{"formula": "Sn₂Hf₃ScC₂", "sg": "#156", "xc": "DFT-r2SCAN", "first-neighbor distance r(Hf–C) [angstrom]": 2.26, "first-neighbor distance r(Sc–C) [angstrom]": 2.30, "first-neighbor distance r(Hf–Sn) [angstrom]": 3.07}
{"formula": "B19 RhMo", "sg": "#51", "xc": "DFT-r2SCAN", "first-neighbor distance r(Mo–Rh) [angstrom]": 2.70}
{"formula": "neodymium manganite", "sg": "#62", "xc": "r2SCAN+U", "first-neighbor distance r(Mn–O) [angstrom]": 1.92, "first-neighbor distance r(Nd–O) [angstrom]": 2.37}
{"formula": "YbCd₄O₁₀B₃", "sg": "#8", "xc": "DFT-r2SCAN", "first-neighbor distance r(B–O) [angstrom]": 1.37, "first-neighbor distance r(Yb–O) [angstrom]": 2.19, "first-neighbor distance r(Cd–O) [angstrom]": 2.28}
{"formula": "In₂PtLa", "sg": "#63", "xc": "DFT-r2SCAN", "first-neighbor distance r(Pt–In) [angstrom]": 2.67, "first-neighbor distance r(La–Pt) [angstrom]": 3.30}
{"formula": "TaVRu", "sg": "I4mm", "xc": "DFT-r2SCAN", "first-neighbor distance r(V–Ru) [angstrom]": 2.65, "first-neighbor distance r(Ta–V) [angstrom]": 2.70}
{"formula": "Y₆C₂Se₃S", "sg": "#12", "xc": "DFT-r2SCAN", "first-neighbor distance r(Y–C) [angstrom]": 2.46, "first-neighbor distance r(Y–S) [angstrom]": 2.74, "first-neighbor distance r(Y–Se) [angstrom]": 2.82}
{"formula": "Rh₂YGe₂", "sg": "#129", "xc": "DFT-r2SCAN", "first-neighbor distance r(Rh–Ge) [angstrom]": 2.40, "first-neighbor distance r(Y–Rh) [angstrom]": 3.18}
{"formula": "Ca4PdAg3", "sg": "P4/mmm", "xc": "DFT-r2SCAN", "first-neighbor distance r(Ca–Pd) [angstrom]": 3.07, "first-neighbor distance r(Ca–Ag) [angstrom]": 3.18}
{"formula": "Ca2Cu2Ga3", "sg": "C2/m", "xc": "DFT-r2SCAN", "first-neighbor distance r(Cu–Ga) [angstrom]": 2.46, "first-neighbor distance r(Ca–Cu) [angstrom]": 2.94}
{"formula": "SnCuNa₂Cl₆", "sg": "#146", "xc": "DFT-r2SCAN", "first-neighbor distance r(Cu–Cl) [angstrom]": 2.46, "first-neighbor distance r(Sn–Cl) [angstrom]": 2.66, "first-neighbor distance r(Na–Cl) [angstrom]": 2.78}
{"formula": "CaMgAu", "sg": "P-62m", "xc": "DFT-r2SCAN", "first-neighbor distance r(Mg–Au) [angstrom]": 2.83, "first-neighbor distance r(Ca–Au) [angstrom]": 3.09}
{"formula": "vanadyl selenite", "sg": "#14", "xc": "r2SCAN+U", "first-neighbor distance r(V–O) [angstrom]": 1.61, "first-neighbor distance r(Se–O) [angstrom]": 1.69}
{"formula": "PdYb", "sg": "#62", "xc": "DFT-r2SCAN", "shortest Pd–Pd distance [angstrom]": 2.81, "first-neighbor distance r(Yb–Pd) [angstrom]": 2.95}
{"formula": "PtMgCuO₄", "sg": "#74", "xc": "DFT-r2SCAN", "first-neighbor distance r(Cu–O) [angstrom]": 1.89, "first-neighbor distance r(Pt–O) [angstrom]": 2.01, "first-neighbor distance r(Mg–O) [angstrom]": 2.06}
{"formula": "Ca2Ir12P7", "sg": "P-3", "xc": "DFT-r2SCAN", "first-neighbor distance r(Ir–P) [angstrom]": 2.29, "first-neighbor distance r(Ca–P) [angstrom]": 2.97}